Calculated properties

formula, space group, theory, result
hexagonal CdS, "P-6m2, No. 187", r²SCAN+rVV10, unit-cell volume 41.38 Å³; number of formula units Z 1; volume per atom 20.69 Å³
tetragonal AlNaTe2, "I-42d, No. 122", r²SCAN+rVV10, unit-cell volume (Z = 4) 527.2 Å³
rhombohedral SnSi7, "R3, No. 146", DFT-LDA, unit-cell volume (hexagonal axes) 453.2 Å³; number of formula units Z 3
monoclinic AgYS2, "C2, No. 5", DFT (PBEsol), unit-cell volume (8 atoms) 169.9 Å³
monoclinic Hf8C3N2, "C2/m, No. 12", r2SCAN meta-GGA, unit-cell volume 384.8 Å³; number of atoms in the cell 26
tetragonal In2AgNaTe4, "I-42m, No. 121", HSE06 hybrid DFT, unit-cell volume (16 atoms) 577.2 Å³; volume per atom 36.08 Å³
LaNiO3, R-3c, MACE-MPA-0 (machine-learned potential), "unit-cell volume (hexagonal axes, Z = 6) 356.3 Å³"
orthorhombic Ni2LiO4, "Imma, No. 74", HSE06 hybrid DFT, unit-cell volume (28 atoms) 255.4 Å³
hexagonal Al3CuY3Si2, "P-62m, No. 189", PET-OMAD-S (machine-learned potential), unit-cell volume 167.8 Å³; number of formula units Z 1; volume per atom 18.64 Å³
cubic Co, "Fm-3m, No. 225", SCAN, unit-cell volume 43.26 Å³; number of atoms in the cell 4; volume per atom 10.81 Å³
K2SrSiO4, I-42m, HSE06 hybrid DFT, unit-cell volume (Z = 2) 272.2 Å³; volume per atom 17.01 Å³
orthorhombic GeZrO4, "Cmmm, No. 65", r2SCAN meta-GGA, unit-cell volume (Z = 2) 133.8 Å³
Li3Mn2P2F, I4mm, r2SCAN meta-GGA, unit-cell volume 226.7 Å³; number of atoms in the cell 16; volume per atom 14.17 Å³
rhombohedral NaNCO, "R3m, No. 160", r2SCAN meta-GGA, unit-cell volume (hexagonal axes) 167.2 Å³; number of atoms in the cell 12
trigonal GePb2Te3, "P-3m1, No. 164", HSE06 hybrid DFT, unit-cell volume 190.5 Å³; number of formula units Z 1
tetragonal Zn2AgOH3, "P4/mmm, No. 123", DFT (PBEsol), unit-cell volume (Z = 1) 76.76 Å³